Gd6 O12 W1 in R-3; r²SCAN; 50 K vibrational entropy 36 J/(mol K); 100 K vibrational entropy 122 J/(mol K); 200 K vibrational entropy 291 J/(mol K); 298 K vibrational entropy 431 J/(mol K); 600 K vibrational entropy 726 J/(mol K); 1000 K vibrational entropy 958 J/(mol K); vs experimental value: Gd6 O12 W1 (phase not stated): standard entropy 569 J/(mol K) (298 K)
Au1 Ga1 Mg1 in P-62m; r2SCAN, harmonic, at constant volume; r2SCAN harmonic phonon heat capacity at 298 K 71.7 J/(mol K)
Al5 La1 Ni1 Pt1 in Imm2; r²SCAN; energy above the ground-state hull 11 meV atom⁻¹; atomisation energy per atom 4.83 eV/atom; electronic DOS g(EF) 0.29 per eV per atom; unrenormalized Sommerfeld coefficient γ0 5.44 mJ/(mol K²); density ρ 6.13 g/cm³; DFT+SOC formation energy -0.796 eV/atom
As6 Ba1 Co10 in Pnma; r²SCAN; energy above the ground-state hull 60 meV atom⁻¹; atomisation energy per atom 4.14 eV/atom; electronic DOS g(EF) 0.46 per eV per atom; unrenormalized Sommerfeld coefficient γ0 18.2 mJ/(mol K²); density ρ 7.83 g/cm³